Zn$_{2}$CdMgSe$_{4}$ in I$\bar{4}$2m, Zn vacancy by r²SCAN+rVV10 with HSE06 band edges (remark: further charges may be stable) → unpaired electrons (charge +2) 0.00, unpaired electrons (charge 0) 0.00, unpaired electrons (charge -1) 1, unpaired electrons (charge -2) 0.00
Cs$_{2}$Te$_{3}$ in Cmc2$_{1}$, N on the Te site, site 4a at 0 0.28 0.65 by r²SCAN+rVV10 with HSE06 band edges → unpaired electrons (charge +3) 0.00, unpaired electrons (charge +2) 1, unpaired electrons (charge +1) 0.00, unpaired electrons (charge 0) 1
Al$_{2}$GaN$_{3}$ in Cc, O on the N site, site 4a at 0.37 0.41 0.12 by r²SCAN with HSE06 band edges (remark: further charges may be stable) → unpaired electrons (charge +1) 0.00, unpaired electrons (charge 0) 1
smithsonite (ZnCO3) in R-3c, interstitial Zn by r²SCAN with HSE06 band edges (remark: further charges may be stable) → unpaired electrons (charge +2) 0.00, unpaired electrons (charge +1) 1, unpaired electrons (charge 0) 0.00